Formula, Symmetry, Case, Method, Remark, Result
trigonal K3NaCr2Cl9, #164, -, hybrid DFT (HSE06), -, largest unsigned sphere-projected magnetic moment among chromium sites 3.11 μ_B
monoclinic HgNiGe2O6, #15, -, hybrid DFT (HSE06), -, largest unsigned sphere-projected magnetic moment among nickel sites 1.73 μ_B
tetragonal Gd2ScInO, #123, -, DFT (PBEsol), not the ground state, lowest zone-centre optic mode frequency (negative when imaginary) 94.17 cm^-1
Ga5P2Sb3, R3m, -, GAM, -, cell volume per atom 27 Å³/atom
monoclinic In3SbTe3, #8, -, r²SCAN+rVV10, -, cell volume per atom 36 Å³/atom
Cmcm HfSi2(010) on Pnma SrY2O4(001), -, -, r²SCAN+rVV10 with HSE06 band edges, this method failed a lab check: a barrier's change between two metals on one substrate, electron Schottky barrier 1.62 eV; hole Schottky barrier 3.68 eV
amorphous As11Ge24Sb34Te31, -, -, r²SCAN+rVV10, a learned potential made the glass, mass per unit volume 5.725 g/cc; tensile modulus 31.224 GPa; mean coordination number ⟨r⟩ 3.060; average nearest-neighbor bond length 2.736 Å; energy of formation from the elements 0.085 eV/atom
fcc Ca, #225, -, B3LYP, -, net magnetic moment μ 0.0 μB/atom
monoclinic Ba2GaGeN, #11, -, r²SCAN + spin-orbit coupling, "The undoped crystal's own electrons and holes change the coefficient by 10 μV/K or more up to 10¹⁹ per cm³ at 300 K, up to 10²⁰ at 600 K and up to 10²⁰ at 900 K, and the second set's often at heavier doping and lower temperature too. Those values hang on the gap, and on giving electrons and holes the same relaxation time. r2SCAN usually makes a gap too narrow. HSE06 gives these bands a gap of 0.37 eV", Seebeck coefficient at zero doping and T = 300 K 127 μV/K; Seebeck coefficient at zero doping and T = 600 K 79 μV/K; Seebeck coefficient at zero doping and T = 900 K 56 μV/K
Cu9Se8, P1, -, DFT (r2SCAN), -, 3d orbital population per Cu atom (occupied states) 9.6; occupied Cu 3d band center relative to the Fermi level -2.57 eV; 4p orbital population per Se atom (occupied states) 4.8; occupied Se 4p band center relative to the Fermi level -3.37 eV
"ZrGe2 (010) (Cmcm)/ZrO2 (101) (P42/nmc), fit 3", -, -, r²SCAN+rVV10, this method failed a lab check: work of separation, interfacial work of separation 1.40 J/m^2
monoclinic FeCoPd4Ni10, #12, uniaxially strained by +0.5% along [010], HSE03, -, N(E) within ~0.4 eV of EF 0.380 states/eV per atom; spin polarization around the Fermi energy -42.21 %; largest on-site spin moment 3.398 μ_B
monoclinic Au6AlGe2, #12, -, DFT (r2SCAN), -, calculated band gap 0.0 eV
triclinic C3H12N12O2, #2, -, r²SCAN+rVV10, -, E_hull 367 meV atom⁻¹; cohesive energy 3.98 eV/atom; crystal density 1.65 g/cc
tetragonal MgPd2Al, #123, -, DFT (r2SCAN), -, crystal density 7.31 g/cc; E_compound − E_competing phases -7 meV atom⁻¹; cohesive energy 4.21 eV/atom; N(EF) 0.35 per eV per atom
tetragonal BaCuAgSb2, #129, -, r²SCAN+rVV10, -, 5s orbital population per Sb atom (occupied states) 1.8; occupied Sb 5s band center relative to the Fermi level -9.29 eV; 5p orbital population per Sb atom (occupied states) 4.1; occupied Sb 5p band center relative to the Fermi level -2.72 eV
monoclinic BaPb2GeCl8, #10, -, r²SCAN+rVV10 shifted to the HSE06 gap, -, refractive index in the long-wavelength limit 2.05; optical permittivity ε_opt 4.20; 589 nm refractive index 2.12; birefringence in the long-wavelength limit 0.047; optical anisotropy Δn (589 nm) 0.050; Abbe coefficient 21
triclinic RbSn2MoF8, #2, -, r²SCAN+U, -, zz component of the Mo electric-field-gradient tensor in its principal axis system 9.73 ×10²¹ V/m²; EFG asymmetry parameter η at the Mo site 0.18; magnitude of e²qQ/h at the Mo site 5.18 MHz; highest Mo NQR frequency 1.54 MHz
triclinic TiNb2O5, #2, -, r²SCAN+U, -, crystal density 5.19 g/cc; E_compound − E_competing phases 101 meV atom⁻¹
monoclinic CoSn3Te, #4, -, r²SCAN+rVV10, -, m(Co) 0.08 μ_B
trigonal Ru2RhCo5, #156, "Ni_Co defect (next to 12 Co), 20% Ni doping", DFT (r2SCAN), -, N(E) within ~0.4 eV of EF 0.962 states/eV per atom; spin polarization around the Fermi energy -21.75 %; total spin moment ms of the cell 8.504 μ_B; largest on-site spin moment 2.029 μ_B
orthorhombic ScVO4, #63, Vac_V defect, r²SCAN with HSE06 band edges, further charges may be stable, no. of unpaired e⁻ (charge +2) 1; no. of unpaired e⁻ (charge +1) 2; no. of unpaired e⁻ (charge 0) 1; no. of unpaired e⁻ (charge -1) 2; no. of unpaired e⁻ (charge -2) 1
rhombohedral FrAtBr2, #166, -, r²SCAN+rVV10 shifted to the HSE06 gap, -, calculated onset energy in excess of the band gap Eg 0.43 eV; energy at which direct absorption first reaches 10 per micrometre 4.45 eV; optical absorption coefficient for vertical transitions at a wavelength of 589 nm 0.00 per μm; ideal PCE at 0.5 μm absorber thickness (direct transitions only) 3.6 %
hexagonal RbUSe2, #194, -, r²SCAN+rVV10, -, calculated full band gap of the gapped spin channel 2.93 eV